DFT results

C11H13N3O9Zn (P-1) by r2SCAN+rVV10 => C45 0.3 GPa, C46 1.3 GPa, C56 1.5 GPa
LiK2BO3 (C2) by r²SCAN => C46 -0.3 GPa
Sc3Ir (Immm) by r²SCAN => Sc 3d PDOS at E_F (states/eV/Sc atom) 0.82, Ir 5d PDOS at E_F (states/eV/Ir atom) 0.28
CuAsS4 (C2/m) by r2SCAN+D3(BJ) => formation enthalpy 0.01 eV per atom